DFT results

wurtzite MgSe by r2SCAN and r2SCAN+rVV10 (remark: signs depend on the cell's orientation) -> ionic Pockels coefficient r33 1.31 pm/V, ionic Pockels coefficient r13 -0.48 pm/V, ionic Pockels coefficient r51 -0.41 pm/V
Na3BiO3 in I-43m by r²SCAN (remark: signs depend on the cell's orientation) -> ionic Pockels coefficient r41 0.16 pm/V
alpha-BiB₃O₆ in C2 by r²SCAN (remark: signs depend on the cell's orientation) -> ionic Pockels coefficient r61 -3.80 pm/V, ionic Pockels coefficient r12 -2.73 pm/V, ionic Pockels coefficient r41 1.22 pm/V, ionic Pockels coefficient r22 -3.02 pm/V, ionic Pockels coefficient r63 1.08 pm/V, ionic Pockels coefficient r32 -1.65 pm/V
Mg₃Te₂Se in Cc by r2SCAN and r2SCAN+rVV10 (remark: signs depend on the cell's orientation) -> ionic Pockels coefficient r33 -0.55 pm/V, ionic Pockels coefficient r11 0.40 pm/V, ionic Pockels coefficient r62 -0.42 pm/V, ionic Pockels coefficient r21 -0.42 pm/V, ionic Pockels coefficient r42 0.28 pm/V, ionic Pockels coefficient r51 0.28 pm/V
Li₂SiF₆ in P321 by r²SCAN (remark: signs depend on the cell's orientation) -> ionic Pockels coefficient r11 0.12 pm/V, ionic Pockels coefficient r41 -0.01 pm/V
CaIn₂ZrO₆ in R3 by r²SCAN (remark: signs depend on the cell's orientation) -> ionic Pockels coefficient r33 -2.15 pm/V, ionic Pockels coefficient r11 -1.34 pm/V, ionic Pockels coefficient r13 -0.54 pm/V, ionic Pockels coefficient r51 -0.37 pm/V, ionic Pockels coefficient r41 0.41 pm/V, ionic Pockels coefficient r22 0.57 pm/V
MgZrRhAl in F-43m by r²SCAN (remark: signs depend on the cell's orientation) -> ionic Pockels coefficient r41 -0.66 pm/V
In3ZrF7 in P1 by r2SCAN and r2SCAN+rVV10 (remark: signs depend on the cell's orientation) -> ionic Pockels coefficient r11 -12.7 pm/V, ionic Pockels coefficient r53 -8.41 pm/V, ionic Pockels coefficient r63 -5.87 pm/V, ionic Pockels coefficient r23 5.49 pm/V, ionic Pockels coefficient r52 -4.97 pm/V, ionic Pockels coefficient r13 4.28 pm/V
W₂TeSe₃ in P3m1 by r2SCAN and r2SCAN+rVV10 (remark: signs depend on the cell's orientation) -> ionic Pockels coefficient r33 -0.26 pm/V, ionic Pockels coefficient r51 -0.04 pm/V, ionic Pockels coefficient r22 -0.01 pm/V, ionic Pockels coefficient r13 -0.05 pm/V
chalcopyrite InGaP₂ by r²SCAN (remark: signs depend on the cell's orientation) -> ionic Pockels coefficient r63 0.51 pm/V, ionic Pockels coefficient r41 0.60 pm/V
Y2Mo3O12 in P-421m by r²SCAN (remark: signs depend on the cell's orientation) -> ionic Pockels coefficient r63 -1.99 pm/V, ionic Pockels coefficient r41 -1.97 pm/V
wurtzite-derived CdGeN₂ by r²SCAN (remark: signs depend on the cell's orientation) -> ionic Pockels coefficient r13 -0.46 pm/V, ionic Pockels coefficient r42 -0.29 pm/V, ionic Pockels coefficient r51 -0.14 pm/V, ionic Pockels coefficient r33 0.31 pm/V, ionic Pockels coefficient r23 -0.53 pm/V